Calculated properties

[r²SCAN with HSE06 band edges] NbRh contact to H-terminated diamond(111) (remark: this method failed its lab check): n-type Schottky barrier height = 4.09 eV, p-type Schottky barrier height = 1.20 eV
[DFT (r2SCAN)] ReCo3Ge5Te3 (Pc): modulus of rigidity (G) = 67 GPa, Young modulus = 166 GPa
[DFT (r2SCAN)] (112) orthorhombic InIr2LaN surface (Cmcm): surface energy σ = 1.09 J m-2
[r²SCAN+rVV10] non-crystalline As31Se69 (at.%) (remark: a learned potential made the glass): volumetric mass density = 4.392 g cm⁻³, Young modulus = 14.874 GPa, average atomic coordination = 2.317, average bond length d_avg = 2.414 angstrom, formation energy per atom (E_form) = -0.006 eV/atom
[r²SCAN+U] monoclinic BaCo2(PO4)2·H2O (C2): EFG Vzz (P) = 1.39 ×10²¹ V/m², ηQ(P) = 0.82
[r²SCAN+rVV10] rhombohedral Ba2TeS (R3m): energy above the convex hull = 93 meV atom⁻¹, cohesive energy (E_coh) = 4.70 eV/atom, ρ_calc = 4.80 g cm⁻³, energy of formation including the spin-orbit interaction = -2.186 eV/atom
[r²SCAN+rVV10] tetragonal MgLa2CaN (P4/mmm): volume-normalized absorption cross section of a small nanosphere in water (400–700 nm) = 27 μm²/μm³, volume-normalized absorption cross section of a small nanosphere in water (700–1350 nm) = 9.9 μm²/μm³
[hybrid DFT (HSE06)] α-quartz SiO2, B-Ga pair (B_Si–Ga_Si): net spin moment at charge -1 = 1 μB, net spin moment at charge -2 = 0 μB